Computed values

| compound | symmetry | theory | result |
|---|---|---|---|
| GaTiTe2 | P63/mmc | DFT-r2SCAN | conventional cell volume (Z = 2) 208.2 Å³ |
| CaYRh4 | F-43m | PET-OMAD-S (machine-learned potential) | conventional cell volume 411.3 Å³; number of atoms in the cell 24 |
| CuNb2S5O | P1 | HSE12s | conventional cell volume (Z = 1) 193.2 Å³ |
| Ti2Nb2CN | P3m1 | PET-OMAD-S (machine-learned potential) | conventional cell volume (Z = 1) 78.41 Å³; volume per atom 13.07 Å³ |